DFT results

Ni2Au2Se5 in P21/c / r2SCAN+rVV10 / cell volume V (72 atoms) 1454 Å³
NiAgGa2 in Amm2 / PBE / volume of the unit cell 138.3 Å³ / number of atoms in the cell 8 / volume per atom 17.29 Å³
La2Au2In in P4/mbm / r2SCAN / cell volume 267.5 Å³ / number of formula units Z 2 / volume per atom 26.75 Å³
SrScS2 in R-3m / SCAN / unit-cell volume (hexagonal axes) 261.2 Å³ / number of atoms in the cell 12 / volume per atom 21.77 Å³
VSnS3Se in P3m1 / PBE+D3(BJ) / unit cell volume 121.7 Å³ / number of formula units Z 1 / volume per atom 20.29 Å³
LiTaTe2 in P6_3/mmc / LAK / unit cell volume (Z = 2) 189.7 Å³
LiCa4(BO3)3 in Cc / r2SCAN / unit-cell volume 781.3 Å³ / number of formula units Z 4 / volume per atom 11.49 Å³
MgZnSnAl2 in I4mm / PET-OMAD-S (machine-learned potential) / volume of the conventional unit cell 202.7 Å³ / number of formula units Z 2 / volume per atom 20.27 Å³
CaMnF6 in Fm-3m / r2SCAN / unit cell volume (Z = 4) 532.7 Å³
TiNbAl2 in I-4m2 / PBE / cell volume (Z = 2) 132.9 Å³
Hg3SeTe2 in P3m1 / Stillinger-Weber (force field) / cell volume 190.6 Å³ / number of formula units Z 1 / volume per atom 31.77 Å³
Si7C4Ge3 in R3m / rev-vdW-DF2 / unit cell volume (hexagonal axes) 602.9 Å³ / number of formula units Z 3
Mn2AmCmO6 in Pmn2_1 / r2SCAN+U / unit cell volume 239.2 Å³ / number of atoms in the cell 20
CsNaAg2Se2 in P-3m1 / PBEsol+D3 / unit cell volume 150.9 Å³ / number of formula units Z 1 / volume per atom 25.15 Å³
RhSn2 in I4/mcm / MACE-MPA-0 (machine-learned potential) / conventional cell volume (12 atoms) 241.6 Å³
Sc3Tl2InSe6 in C2/m / r2SCAN / cell volume (Z = 2) 622.8 Å³
Mg3Ta6O11 in P-3m1 / r2SCAN+rVV10 / unit cell volume 234.4 Å³ / number of atoms in the cell 20
YIn4As5 in I-4m2 / HISS / conventional cell volume (Z = 2) 581.2 Å³
SrMgZnIn2 in I-4m2 / r2SCAN / volume of the unit cell 259.7 Å³ / number of formula units Z 2
YOCl (yttrium oxychloride) in Pmmn / optB86b-vdW / volume of the conventional unit cell 131.3 Å³ / number of formula units Z 2
CaLaMgTaO6 in P21 / r2SCAN+rVV10 / cell volume (Z = 2) 244.0 Å³ / volume per atom 12.20 Å³
orthorhombic antiperovskite Ba3GeO / r2SCAN+rVV10 / conventional cell volume 610.4 Å³ / number of atoms in the cell 20
In2GaAlSb4 in Cm / r2SCAN / cell volume 513.0 Å³ / number of atoms in the cell 16
LiEuGaS3 in Cmcm / r2SCAN / unit cell volume (24 atoms) 490.8 Å³
KH2N in P4_2/ncm / PBE+D3(BJ) / unit cell volume (Z = 4) 199.8 Å³ / volume per atom 12.49 Å³
Ba2ZrSnO6 in Fm-3m / SevenNet-l3i5 (machine-learned potential) / unit cell volume (40 atoms) 600.1 Å³ / volume per atom 15.00 Å³
Ba2LaTaO6 in R-3 / r2SCAN / unit cell volume (hexagonal axes) 486.0 Å³ / number of formula units Z 3
MnIn in Pm-3m / HSE06 (remark: not the ground state) / conventional cell volume 41.29 Å³ / number of atoms in the cell 2
In3SbSeS in Cmcm / PET-OMAD-S (machine-learned potential) / unit cell volume 591.4 Å³ / number of atoms in the cell 24 / volume per atom 24.64 Å³
Rb2ZnGeTe4 in I-42m / rSCAN / unit cell volume (Z = 2) 556.1 Å³
Cs2KTlW2S8 in Pmc2_1 / HSE06+D3 / unit-cell volume 813.4 Å³ / number of atoms in the cell 28
Nb3Si4C5Ge2 in Cm / MACE-MPA-0 (machine-learned potential) / volume of the conventional unit cell (Z = 2) 355.1 Å³ / volume per atom 12.68 Å³